Calculated properties

Li2PbPaCl8 (lithium lead protactinium chloride) [#2] / r2SCAN+rVV10 / field gradient Vzz (Li): 0.092 ×10²¹ V/m² / field gradient's asymmetry (Li): 0.32 / quadrupole coupling size (Li): 0.089 MHz / highest NQR line (Li): 0.045 MHz / field gradient Vzz (Pb): -20.6 ×10²¹ V/m² / field gradient's asymmetry (Pb): 0.83
Mg2Ni2Ga3 [C2/m] / DFT (r2SCAN) / field gradient Vzz (Mg): -1.45 ×10²¹ V/m² / field gradient's asymmetry (Mg): 0.28 / quadrupole coupling size (Mg): 6.96 MHz / highest NQR line (Mg): 2.06 MHz / field gradient Vzz (Ni): -3.27 ×10²¹ V/m² / field gradient's asymmetry (Ni): 0.29
SrZnAsI [R-3m] / r2SCAN+rVV10 / field gradient Vzz (Sr): -1.38 ×10²¹ V/m² / field gradient's asymmetry (Sr): 0.00 / quadrupole coupling size (Sr): 10.2 MHz / highest NQR line (Sr): 1.69 MHz / field gradient Vzz (Zn): -0.72 ×10²¹ V/m² / field gradient's asymmetry (Zn): 0.00
intermetallic MgAu2Zn5 [#71] / DFT (r2SCAN) / field gradient Vzz (Mg): 3.57 ×10²¹ V/m² / field gradient's asymmetry (Mg): 0.27 / quadrupole coupling size (Mg): 17.2 MHz / highest NQR line (Mg): 5.08 MHz